Calculated properties

Q: What does r2SCAN+U give for BaVO3 (No. 1)?
A: The valence-band separation E_v1 − E_v2 within the VBM spin channel is 0.13 eV.

Q: What does r2SCAN+rVV10 with HSE06 band edges give for the iron trigallide (111) [P42/mnm]/molybdenum diselenide (0001) [P63/mmc] heterojunction?
A: The VBO (film relative to the substrate) is 0.349 eV and the CBO (film relative to the substrate) is -0.131 eV.

Q: What does vdW-DF3-opt1 give for WNi (Pmma)?
A: The cell volume per atom is 13 Å3/atom.

Task: estimate the r2SCAN result for MgFeIr4Ga2 (No. 123).
Answer: electric field gradient V_zz at Mg -0.08 ×10²¹ V/m², magnesium electric field gradient (EFG) asymmetry parameter 0.00, Mg NQCC (absolute value) 0.407 MHz, highest Mg NQR frequency 0.122 MHz, electric field gradient V_zz at Fe 0.79 ×10²¹ V/m² and iron electric field gradient (EFG) asymmetry parameter 0.00